Compound, Space group, Functional, Unit-cell volume (36 atoms) [Å³]
Fe5Ga2B2, Cmce, r2SCAN meta-GGA, 390.2